DFT results

crystal	space group	functional	min. optical phonon freq. at Γ (imag. as negative) [cm⁻¹]
As1 Cu1 Np1 O1	#129	MACE-MPA-0 (machine-learned potential)	71.23